Computed values

PET-MAD-S 1.6 (machine-learned potential) gives KRhO₂ (Fd-3m, no. 227) (remark: without LO-TO splitting) a highest Γ-point phonon frequency of 553 1/cm.